Calculated properties

When Ce2PuO4Te [P4/mmm, no. 123] is calculated with r2SCAN+U, the total magnetic moment is 6.0 μB/formula unit.
We ran DFT (r2SCAN) on Ca3Mn4Si4 [I4/mmm, no. 139] and found that its total magnetic moment per formula unit is 0.00 μB.
We ran DFT (r2SCAN) on lutetium oxysulfide [P-3m1, no. 164] and found that its total magnetic moment is 0.00 μB per formula unit.
When KNaPdC2 [P21/m] is calculated with DFT (r2SCAN), the total magnetic moment per formula unit is 0.00 μB.
When Sc3Ni2Zn3 [Cmcm, no. 63] is calculated with DFT (r2SCAN), the total magnetic moment is 0.00 μB per formula unit.
When Ba2AgSbTe [P63/mmc, no. 194] is calculated with r2SCAN+rVV10, the total magnetic moment is 0.00 μB per formula unit.
When FeAsSiO [P4mm] is calculated with DFT (PBEsol) (remark: not the ground state), the total magnetic moment is 0.00 μB per formula unit.
We ran r2SCAN+rVV10 on KY2SbTe2 [P-3m1, no. 164] and found that its total magnetic moment is 0.00 μB per formula unit.
When VNiAl2 [P4/mmm, no. 123] is calculated with DFT (r2SCAN), the net moment is 0.00 μB/formula unit.
When Zr2TaC3 [P-3m1, no. 164] is calculated with DFT (PBE), the net magnetic moment is 0.00 μB per formula unit.
We ran HSE12 on NpCo2Si2 [I4/mmm] (remark: not the ground state) and found that its net moment per formula unit is 3.40 μB.
We ran DFT (r2SCAN) on Tl2Nb2O7 [Ima2, no. 46] and found that its total magnetic moment per formula unit is 0.00 μB.